{"compound": "CuMnWS4", "space_group": "P-42c", "method": "r²SCAN", "crystal density [g cm⁻³]": 4.24, "energy relative to competing phases [meV/atom]": 177, "cohesion energy [eV per atom]": 4.46}
{"compound": "Si, doped with 10^20.45 cm⁻³ Ga, grown at 1200 °C", "method": "HSE (25% exact exchange in Si, 33% in Ge)", "acceptor level E_A [eV]": 0.0513}